Simulation summary

According to r2SCAN+rVV10, tetragonal Ga2CaSe4 (I422) has a conventional cell volume (14 atoms) of 347.3 Å³ and a volume per atom of 24.81 Å³.

At the GGA-PBEsol level, tetragonal Li3SbSe4 (I4/mmm) shows a unit-cell volume of 320.2 Å³, a number of formula units Z of 2 and a volume per atom of 20.01 Å³.

According to HSE, tetragonal Li2SrSe2 (I41/amd) has a unit-cell volume of 513.0 Å³ and a number of atoms in the cell of 20.

At the r²SCAN level, monoclinic ZnSn2HgTe4 (C2/m) shows a unit cell volume (16 atoms) of 459.8 Å³.

According to HSE06+D3, GeTe2S8O18F6 (P-1) has a cell volume of 568.8 Å³ and a number of formula units Z of 1.

According to r²SCAN, monoclinic Al3InAs3N (Pm) has a cell volume V (8 atoms) of 162.0 Å³ and a volume per atom of 20.25 Å³.

At the r²SCAN level, tetragonal Mn2LiNS (P4/mmm) shows a volume of the unit cell (Z = 1) of 65.75 Å³.

According to SevenNet-l3i5 (machine-learned potential), rhombohedral InHfS2 (R-3m) has a unit cell volume (hexagonal axes) of 293.4 Å³ and a number of formula units Z of 3.

At the GGA-PBEsol level, cubic In7Pd3 (Im-3m) shows a cell volume of 840.1 Å³ and a number of atoms in the cell of 40.

At the vdW-DF2 level, tetragonal CsAuBr3 perovskite (I4/mmm) shows a cell volume of 762.2 Å³, a number of formula units Z of 4 and a volume per atom of 38.11 Å³.

At the r²SCAN level, MnAl2 (P6/mmm) (remark: not the ground state) shows a volume of the conventional unit cell of 45.32 Å³ and a number of formula units Z of 1.

According to r2SCANh, orthorhombic SnRe3As6 (Cmce) has a volume of the conventional unit cell of 1378 Å³ and a number of formula units Z of 8.